Simulation summary

At the r2SCAN meta-GGA level, NaTaTe2 (space group P6_3/mmc) shows a volume of the conventional unit cell of 201.9 Å³ and a number of atoms in the cell of 8.
At the r2SCAN meta-GGA level, Al2PAs (space group I-42d) shows a unit cell volume of 346.0 Å³ and a number of atoms in the cell of 16.
According to r2SCAN meta-GGA, CaHfO (space group P-3m1) has a volume of the unit cell (Z = 26) of 1308 Å³ and a volume per atom of 16.77 Å³.
According to r2SCAN meta-GGA, CoCrGe (space group P-62m) (remark: doubtful: it relaxed to a cell whose proportions differ from the given one's by over 8%) has a unit cell volume of 117.4 Å³, a number of atoms in the cell of 9 and a volume per atom of 13.04 Å³.
At the GGA-PBEsol level, La2Rh3Hg (space group R-3m) shows a volume of the conventional unit cell (hexagonal axes) of 350.8 Å³, a number of formula units Z of 3 and a volume per atom of 19.49 Å³.
According to r2SCAN-L, YCoIrGe2 (space group I-4m2) has a unit cell volume (10 atoms) of 168.1 Å³.
At the GGA-PBEsol level, Ag2GeS2Te (space group Imm2) shows a volume of the unit cell (12 atoms) of 292.2 Å³.
According to PBE+D3(BJ), MoS4Ti (space group P-6m2) has a unit cell volume (Z = 1) of 106.4 Å³.
At the r2SCAN meta-GGA level, rock-salt CZr (space group Fm-3m) shows a volume of the unit cell of 104.5 Å³ and a number of formula units Z of 4.
According to r2SCAN meta-GGA, PdPt3Si4Y2 (space group P-4m2) has a unit cell volume (10 atoms) of 171.4 Å³.
At the SevenNet-l3i5 (machine-learned potential) level, BaO6SrZr2 (space group Fm-3m) shows a conventional cell volume of 604.1 Å³, a number of formula units Z of 4 and a volume per atom of 15.10 Å³.
According to r2SCAN meta-GGA, Ga10La2Pt (space group I4/mmm) has a unit cell volume (26 atoms) of 507.8 Å³.
At the GGA-PBEsol level, Cd2SeTe (space group I-42d) shows a conventional cell volume of 497.6 Å³, a number of formula units Z of 4 and a volume per atom of 31.10 Å³.
According to GGA-PBE, Cd2CrO4 (space group Fd-3m) has a unit cell volume (56 atoms) of 769.4 Å³ and a volume per atom of 13.74 Å³.
At the HSEsol level, CsTlWO4 (space group P3m1) shows a unit-cell volume of 299.2 Å³ and a number of atoms in the cell of 14.
At the MACE-MPA-0+D3(BJ) (machine-learned potential) level, MgPbS3Zn (space group Imm2) shows a unit cell volume of 238.4 Å³ and a number of formula units Z of 2.